First-principles data

We ran r2SCAN+U on Ba3Cr2O8 (C2) and found that its ⟨q$_{Bader}$⟩(Ba) is 1.64 e, its ⟨q$_{Bader}$⟩(Cr) is 2.07 e and its ⟨q$_{Bader}$⟩(O) is -1.13 e.

We ran r²SCAN on La$_{3}$Ag$_{2}$Zn$_{7}$ (R-3m) and found that its hyperbolic spectral bandwidth Δ(ħω) is 0.00 eV and its ⟨ε$_{2}$^inter⟩ (800–2500 nm) is 61.